DFT results

La2O2Te [I4/mmm] by HSE06 => computed electronic band gap 2.78 eV
TaNb2C3 [P-3m1], (10-10) surface, 5.4 Å film by PBEsol => computed electronic band gap 0.00 eV
W2CoNiSi8 [P2/m] by PBE => computed electronic band gap 0.00 eV
MnSe2 [Pnnm] by HSE06 => computed electronic band gap 0.45 eV
Sr2Si(CN2)4 [I-4] by r²SCAN => computed electronic band gap 5.00 eV
CsSn2O3F3 [F-43m] by HSE06 => computed electronic band gap 3.91 eV
Os2Be7Si2B [R3m] by r²SCAN => computed electronic band gap 0.00 eV
H2TeO3 [P1] by PBEsol => computed electronic band gap 3.42 eV
wurtzite AlN, -2% isotropic strain within the (0001) plane by PBE => computed electronic band gap 4.39 eV; vs measured: unstrained AlN (2H, P63mc): band gap 6.2 eV (300 K)
inverse perovskite Sc3AlC, with the lattice vectors of Sc3PbC by MS2 => computed electronic band gap 0.00 eV
ReZn6 [Fm-3m] by r²SCAN => computed electronic band gap 0.00 eV
CsCuCd2Te3 [P2221] by HSE06 => computed electronic band gap 2.33 eV